Simulation summary

compound & symmetry & case & method & result \\
\hline
Cs2PdBr4Cl2 & I4/mmm & - & r2SCAN+rVV10 shifted to the HSE06 gap & static refractive index n(0) 2.19; electronic dielectric constant 4.81; real part of the complex refractive index at 589 nm 2.73; birefringence Δn at long wavelengths 0.216; birefringence Δn at 589 nm 0.650; lowest photon energy with direct absorption coefficient α_dir ≥ 1 μm⁻¹ 2.15 eV \\
Pd5Cu2Au & Immm & - & r2SCAN & nearest-neighbour Pd–Cu distance 2.53 Å; nearest-neighbour spacing d(Au–Au) 2.71 Å \\
diantimony pentoxide & C2/c & - & r2SCAN & per-axis rms displacement of Sb atoms from equilibrium at 298 K 0.055 Å; per-axis rms displacement of O atoms from equilibrium at 298 K 0.075 Å \\
AgPbSeF & P4/nmm & - & r2SCAN & energy above hull (E_hull) 4 meV/atom; cohesion energy 3.45 eV/atom; density 8.45 g/cm3; formation enthalpy with spin-orbit coupling -1.094 eV/atom \\
ScZrCu & Fmmm & - & r2SCAN & DOS at the Fermi level 0.47 per eV per atom \\
BaLa2In2S7 & Pbam & - & LDA & average volume per atom 23.1 Å^3/atom \\
Y3Rh9Sn3B2 & P-62m & - & r2SCAN & real part of the dielectric function at 633 nm 2.3; absorptive part ε2 of the complex permittivity for 633 nm light 20 \\
Ca4InN & Cmcm & - & r2SCAN+rVV10 & partial DOS of Ca 3d states at EF per eV and Ca atom 0.28; partial DOS of In 5s states at EF per eV and In atom 0.008; partial DOS of In 5p states at EF per eV and In atom 0.70; partial DOS of N 2p states at EF per eV and N atom 0.028 \\
TaNi6Cd & P4/mmm & - & PBEsol & lowest zone-center optical phonon frequency (negative if imaginary) 112.2 1/cm \\
Al3GaTe6 & P1 & - & SevenNet-0 (machine-learned potential) & average volume per atom 32.9 Å^3/atom \\
Y2InGaAl3N7 & Cm & - & PET-MAD-S 1.6 (machine-learned potential) & ΔEf -1.17 eV/atom \\
La2YInO6 & P21/c & hole-type charge carriers & r2SCAN + spin-orbit coupling & Seebeck coefficient at 600 K and a carrier concentration of 1e+18 cm⁻³ 769 μV K⁻¹; Seebeck coefficient at 600 K and a carrier concentration of 1e+19 cm⁻³ 571 μV K⁻¹; Seebeck coefficient at 600 K and a carrier concentration of 1e+20 cm⁻³ 375 μV K⁻¹; Seebeck coefficient at 600 K and a carrier concentration of 1e+21 cm⁻³ 190 μV K⁻¹ \\